Calculations on La₃CoWO₆S₃ (P6₃/m, hexagonal) with r²SCAN yield a m$_e$* (DOS) of 8.8 mₑ, an effective density of states for electrons at T = 300 K of 6.5e+20 cm⁻³, a spacing of the two lowest CBs of 0.00 eV, a hole effective mass of 13 mₑ, a hole density-of-states effective mass of 11 mₑ and an effective density of states in the valence band at 300 K of 8.7e+20 cm⁻³.

Calculations on Y2NiTiO6 (P21/c) with r²SCAN+U yield a m$_e$* (DOS) of 5.0 mₑ, an effective density of states for electrons at T = 300 K of 2.8e+20 cm⁻³, a spacing of the two lowest conduction bands in the spin channel of the CBM of 0.04 eV, a hole effective mass of 11 mₑ, a hole density-of-states effective mass of 12 mₑ and an effective density of states in the valence band at 300 K of 1.1e+21 cm⁻³.

Calculations on Ba$_3$ZnSb$_2$O$_9$ (P$\bar{3}$m1) with r²SCAN yield a m$_e$* (DOS) of 0.20 mₑ, an effective density of states for electrons at T = 300 K of 2.3e+18 cm⁻³, a spacing of the two lowest CBs of 4.53 eV, a hole effective mass of 2.2 mₑ, a hole density-of-states effective mass of 7.6 mₑ and an effective density of states in the valence band at 300 K of 5.3e+20 cm⁻³.

Calculations on Mg$_3$ZnO$_4$ (P$\bar{4}$3m) with r²SCAN yield a m$_e$* (DOS) of 0.33 mₑ, an effective density of states for electrons at T = 300 K of 4.8e+18 cm⁻³, a spacing of the two lowest CBs of 3.15 eV, a hole effective mass of 3.2 mₑ, a hole density-of-states effective mass of 14 mₑ and an effective density of states in the valence band at 300 K of 1.4e+21 cm⁻³.

With r²SCAN+rVV10, we obtain for C10H14Cd2Cl4CuN4O8 (P-1) a m$_e$* (DOS) of 14 mₑ, an effective density of states for electrons at T = 300 K of 1.4e+21 cm⁻³, a spacing of the two lowest conduction bands in the spin channel of the CBM of 0.38 eV, an energy separation to the opposite-spin conduction band minimum of 0.37 eV, a m$_h$* (∥ layers) of 49 mₑ and a hole density-of-states effective mass of 10 mₑ.

With r²SCAN, we obtain for CmZn$_3$As$_3$ (R$\bar{3}$) a m$_e$* (DOS) of 0.65 mₑ, an effective density of states for electrons at T = 300 K of 1.3e+19 cm⁻³, a spacing of the two lowest conduction bands in the spin channel of the CBM of 0.06 eV, a hole effective mass of 0.45 mₑ, a hole density-of-states effective mass of 0.73 mₑ and an effective density of states in the valence band at 300 K of 1.6e+19 cm⁻³.

Calculations on niobium oxytrifluoride (NbOF$_3$) (P2$_1$2$_1$2$_1$) with r²SCAN yield a m$_e$* (DOS) of 7.9 mₑ, an effective density of states for electrons at T = 300 K of 5.6e+20 cm⁻³, a spacing of the two lowest CBs of 0.00 eV, a hole effective mass of 2.6 mₑ, a hole density-of-states effective mass of 7.3 mₑ and an effective density of states in the valence band at 300 K of 5e+20 cm⁻³.

With r²SCAN+U, we obtain for MgTiW(PO$_4$)$_3$ (Cc) a m$_e$* (DOS) of 7.8 mₑ, an effective density of states for electrons at T = 300 K of 5.5e+20 cm⁻³, a spacing of the two lowest conduction bands in the spin channel of the CBM of 0.00 eV, an energy separation to the opposite-spin conduction band minimum of 0.84 eV, a hole effective mass of 44 mₑ and a hole density-of-states effective mass of 12 mₑ.

With r²SCAN+rVV10, we obtain for C6H9NO5S (P21) a m$_e$* (DOS) of 5.7 mₑ, an effective density of states for electrons at T = 300 K of 3.5e+20 cm⁻³, a spacing of the two lowest CBs of 0.19 eV, a hole effective mass of 14 mₑ, a hole density-of-states effective mass of 10 mₑ and an effective density of states in the valence band at 300 K of 8e+20 cm⁻³.

With r²SCAN+U, we obtain for ZnFeSnF6 (C2) a m$_e$* (DOS) of 0.39 mₑ, an effective density of states for electrons at T = 300 K of 6e+18 cm⁻³, a spacing of the two lowest conduction bands in the spin channel of the CBM of 2.03 eV, an energy separation to the opposite-spin conduction band minimum of 0.11 eV, a hole effective mass of 36 mₑ and a hole density-of-states effective mass of 10 mₑ.

Calculations on Sr$_2$EuV$_2$O$_8$ (R$\bar{3}$m) with r²SCAN yield a m$_e$* (DOS) of 2.6 mₑ, an effective density of states for electrons at T = 300 K of 1e+20 cm⁻³, a spacing of the two lowest conduction bands in the spin channel of the CBM of 0.28 eV, an energy separation to the opposite-spin conduction band minimum of 0.15 eV, a hole density-of-states effective mass of 41 mₑ and an effective density of states in the valence band at 300 K of 6.7e+21 cm⁻³.

With r²SCAN, we obtain for Al$_2$SnS$_4$ (Cccm) a m$_e$* (DOS) of 1.2 mₑ, an effective density of states for electrons at T = 300 K of 3.3e+19 cm⁻³, a spacing of the two lowest CBs of 0.19 eV, a hole effective mass of 0.52 mₑ, a hole density-of-states effective mass of 0.55 mₑ and an effective density of states in the valence band at 300 K of 1e+19 cm⁻³.

Calculations on Ca$_5$Ga$_2$Sb$_6$ (Pbam) with r²SCAN+rVV10 yield a m$_e$* (DOS) of 0.67 mₑ, an effective density of states for electrons at T = 300 K of 1.4e+19 cm⁻³, a spacing of the two lowest CBs of 0.00 eV, a hole effective mass of 0.37 mₑ, a hole density-of-states effective mass of 1.1 mₑ and an effective density of states in the valence band at 300 K of 3e+19 cm⁻³.

Calculations on C$_4$H$_6$O$_4$ (P2$_1$/c) with r²SCAN+rVV10 yield a m$_e$* (DOS) of 12 mₑ, an effective density of states for electrons at T = 300 K of 9.9e+20 cm⁻³, a spacing of the two lowest CBs of 0.00 eV, a hole effective mass of 9.8 mₑ, a hole density-of-states effective mass of 20 mₑ and an effective density of states in the valence band at 300 K of 2.3e+21 cm⁻³.

Calculations on Zn(H2SO4)2(HSO4)2 (P21/c) with r²SCAN+rVV10 yield a m$_e$* (DOS) of 0.59 mₑ, an effective density of states for electrons at T = 300 K of 1.1e+19 cm⁻³, a spacing of the two lowest CBs of 0.40 eV, a hole effective mass of 6.6 mₑ, a hole density-of-states effective mass of 9.1 mₑ and an effective density of states in the valence band at 300 K of 6.9e+20 cm⁻³.

Calculations on phase III sodium sulfate with r²SCAN yield a m$_e$* (DOS) of 0.53 mₑ, an effective density of states for electrons at T = 300 K of 9.6e+18 cm⁻³, a spacing of the two lowest CBs of 2.50 eV, a hole effective mass of 3.8 mₑ, a hole density-of-states effective mass of 3.6 mₑ and an effective density of states in the valence band at 300 K of 1.7e+20 cm⁻³.

Calculations on Cs$_2$PuBr$_4$Cl$_2$ (C2/m) with r²SCAN+rVV10 yield a m$_e$* (DOS) of 15 mₑ, an effective density of states for electrons at T = 300 K of 1.5e+21 cm⁻³, a spacing of the two lowest conduction bands in the spin channel of the CBM of 0.24 eV, a hole effective mass of 4.8 mₑ, a hole density-of-states effective mass of 7.1 mₑ and an effective density of states in the valence band at 300 K of 4.8e+20 cm⁻³.

With r²SCAN+rVV10, we obtain for Rb$_2$Li$_2$CeTe$_4$ (C2/m) a m$_e$* (DOS) of 32 mₑ, an effective density of states for electrons at T = 300 K of 4.6e+21 cm⁻³, a spacing of the two lowest CBs of 0.00 eV, a hole effective mass of 2.0 mₑ, a hole density-of-states effective mass of 4.2 mₑ and an effective density of states in the valence band at 300 K of 2.2e+20 cm⁻³.

With r²SCAN, we obtain for Rb4P2O7 (P63/mmc) a m$_e$* (DOS) of 0.57 mₑ, an effective density of states for electrons at T = 300 K of 1.1e+19 cm⁻³, a spacing of the two lowest CBs of 0.43 eV, a hole effective mass of 5.2 mₑ, a hole density-of-states effective mass of 6.6 mₑ and an effective density of states in the valence band at 300 K of 4.3e+20 cm⁻³.

Calculations on CaLa$_2$Cr$_2$Ti$_2$O$_{12}$ (C2) with r²SCAN+U yield a m$_e$* (DOS) of 1.9 mₑ, an effective density of states for electrons at T = 300 K of 6.7e+19 cm⁻³, a spacing of the two lowest conduction bands in the spin channel of the CBM of 0.86 eV, a hole effective mass of 4.6 mₑ, a hole density-of-states effective mass of 6.0 mₑ and an effective density of states in the valence band at 300 K of 3.6e+20 cm⁻³.

Calculations on Ra$_2$FeNpO$_6$ (I4/mmm) with r²SCAN+U yield a m$_e$* (DOS) of 6.2 mₑ, an effective density of states for electrons at T = 300 K of 3.8e+20 cm⁻³, a spacing of the two lowest conduction bands in the spin channel of the CBM of 0.00 eV, an energy separation to the opposite-spin conduction band minimum of 0.14 eV, a hole effective mass of 2.7 mₑ and a hole density-of-states effective mass of 4.2 mₑ.

With r²SCAN+U, we obtain for K2Mn(OH)6 (R-3) a m$_e$* (DOS) of 6.2 mₑ, an effective density of states for electrons at T = 300 K of 3.9e+20 cm⁻³, a spacing of the two lowest conduction bands in the spin channel of the CBM of 0.05 eV, a hole effective mass of 25 mₑ, a hole density-of-states effective mass of 26 mₑ and an effective density of states in the valence band at 300 K of 3.3e+21 cm⁻³.

Calculations on K$_2$NiTeO$_6$ (R3) with r²SCAN+U yield a m$_e$* (DOS) of 10 mₑ, an effective density of states for electrons at T = 300 K of 8.5e+20 cm⁻³, a spacing of the two lowest CBs of 0.34 eV, a hole effective mass of 19 mₑ, a hole density-of-states effective mass of 26 mₑ and an effective density of states in the valence band at 300 K of 3.4e+21 cm⁻³.

With r²SCAN, we obtain for TiSn$_7$O$_{16}$ (Immm) a m$_e$* (DOS) of 0.28 mₑ, an effective density of states for electrons at T = 300 K of 3.7e+18 cm⁻³, a spacing of the two lowest CBs of 0.54 eV, a hole effective mass of 1.6 mₑ, a hole density-of-states effective mass of 1.6 mₑ and an effective density of states in the valence band at 300 K of 5e+19 cm⁻³.

With r²SCAN+rVV10, we obtain for Tl$_2$MgCl$_3$F (Immm) a m$_e$* (DOS) of 1.1 mₑ, an effective density of states for electrons at T = 300 K of 2.9e+19 cm⁻³, a spacing of the two lowest CBs of 0.75 eV, a hole effective mass of 0.67 mₑ, a hole density-of-states effective mass of 1.7 mₑ and an effective density of states in the valence band at 300 K of 5.5e+19 cm⁻³.

Calculations on K$_2$YbP$_4$O$_{12}$ (I$\bar{4}$) with r²SCAN yield a m$_e$* (DOS) of 0.58 mₑ, an effective density of states for electrons at T = 300 K of 1.1e+19 cm⁻³, a spacing of the two lowest CBs of 2.08 eV and a VB1–VB2 splitting of 0.01 eV.

With r²SCAN, we obtain for CuMo$_2$O$_7$ (P2/c) a m$_e$* (DOS) of 4.1 mₑ, an effective density of states for electrons at T = 300 K of 2.1e+20 cm⁻³, a spacing of the two lowest conduction bands in the spin channel of the CBM of 0.09 eV, a hole density-of-states effective mass of 13 mₑ, an effective density of states in the valence band at 300 K of 1.2e+21 cm⁻³ and an energy separation to the next valence band of the same spin of 0.07 eV.

With r²SCAN+rVV10, we obtain for RbTl2NbBr8 (P2/m) a m$_e$* (DOS) of 3.0 mₑ, an effective density of states for electrons at T = 300 K of 1.3e+20 cm⁻³, a spacing of the two lowest CBs of 0.07 eV, a hole effective mass of 0.88 mₑ, a hole density-of-states effective mass of 2.1 mₑ and an effective density of states in the valence band at 300 K of 7.6e+19 cm⁻³.

With r²SCAN+rVV10, we obtain for C$_{20}$H$_{18}$N$_4$NiO$_6$ (P$\bar{1}$) a m$_e$* (DOS) of 4.6 mₑ, an effective density of states for electrons at T = 300 K of 2.5e+20 cm⁻³, a spacing of the two lowest conduction bands in the spin channel of the CBM of 0.10 eV, an energy separation to the opposite-spin conduction band minimum of 0.11 eV, a hole effective mass of 6.8 mₑ and a hole density-of-states effective mass of 7.2 mₑ.

With r²SCAN+rVV10, we obtain for C$_{11}$H$_{11}$N$_3$O$_2$S (P$\bar{1}$) a m$_e$* (DOS) of 4.9 mₑ, an effective density of states for electrons at T = 300 K of 2.7e+20 cm⁻³, a spacing of the two lowest CBs of 0.41 eV, a hole effective mass of 2.9 mₑ, a hole density-of-states effective mass of 4.7 mₑ and an effective density of states in the valence band at 300 K of 2.6e+20 cm⁻³.

Calculations on Mn$_3$Fe(PO$_4$)$_4$ (Cm) with r²SCAN+U yield a m$_e$* (DOS) of 4.4 mₑ, an effective density of states for electrons at T = 300 K of 2.3e+20 cm⁻³, a spacing of the two lowest conduction bands in the spin channel of the CBM of 0.25 eV, an energy separation to the opposite-spin conduction band minimum of 0.00 eV, a hole effective mass of 2.0 mₑ and a hole density-of-states effective mass of 3.5 mₑ.

With r²SCAN, we obtain for TlBeF$_3$ (Pnma) a m$_e$* (DOS) of 1.1 mₑ, an effective density of states for electrons at T = 300 K of 2.8e+19 cm⁻³, a spacing of the two lowest CBs of 0.00 eV, a hole effective mass of 5.5 mₑ, a hole density-of-states effective mass of 17 mₑ and an effective density of states in the valence band at 300 K of 1.8e+21 cm⁻³.